Calculated properties

- Sc3FeO [Pm-3m]: LDA volume 15 Å³ per atom
- tetragonal SnSi9 (tin silicide) [I-4]: r²SCAN hole mass (harmonic mean over directions) 0.212 m_e
- orthorhombic Zr-Ti-In compound ZrTi4In [Cmmm]: r²SCAN formation energy -0.1 eV per atom
- tetragonal B2C2Er [P4/mbm]: HSE06 undoped conductivity over relaxation time (300 K) 640 ×10¹⁸ per Ω m s, undoped conductivity over relaxation time (600 K) 630 ×10¹⁸ per Ω m s, undoped conductivity over relaxation time (900 K) 630 ×10¹⁸ per Ω m s
- monoclinic Ca-Pb-Ag-Bi compound CaPb3Ag4Bi4 [Cm]: MACE-MPA-0 (machine-learned potential) transverse speed of sound in a polycrystal 0.918 km/s, elastic Debye temperature 101.1 K
- In0.4375Ga0.5625Sb/In0.1875Al0.8125Sb on AlSb(001): HSE06 + spin-orbit coupling electron barrier from the first layer into the second 0.668 eV, hole barrier from the first layer into the second 0.429 eV, calculated first layer's gap 0.300 eV, calculated second layer's gap 1.40 eV
- orthorhombic Hf-Nb-Ni compound HfNbNi [Ima2]: LDA calculated band gap 0.0 eV
- Sr5Si2N6 [C2/c]: r²SCAN highest phonon frequency 888 cm-1, highest longitudinal phonon frequency at gamma 888 cm-1, mean phonon frequency 346 cm-1, Debye temperature of the mean phonon frequency 664 K, widest phonon gap 37 cm-1, zero point energy 64.3 meV/atom
- orthorhombic Ca3VN3 (calcium vanadium nitride) [Cmcm], nitrogen-site sulfur, Wyckoff position 8g (0.19, 0.62, 0.25): DD-RSH-CAM transition level above valence band (+1/0) 1.23 eV, transition level below conduction band (+1/0) 1.09 eV
- R-3c AlF3(10-14) on Pm-3m KZnF3(110): r2SCAN+rVV10 with HSE06 band edges valence offset (film less substrate) -2.06 eV, conduction offset (film less substrate) 2.31 eV
- LaAuIn [Pnma]: r²SCAN quadrupole coupling size (In) 176 MHz, highest NQR line (In) 29.3 MHz
- Fe2MnPd [Fm-3m], at 10 GPa: PBEsol (remark: doubtful) volume 12 Å³ per atom